Simulation summary

Formula  Symmetry  Method  ρλ [10⁻¹⁶ Ω m²]  Resistivity × electron MFP, best axis [10⁻¹⁶ Ω m²]  Resistivity scaling figure of merit ρ$_0$ × λ (worst axis) [10⁻¹⁶ Ω m²]  Transport spin polarization (negative if minority spins dominate) [%]
TaW$_2$  Fmmm  r2SCAN  9.4  8.7  10.7  0.00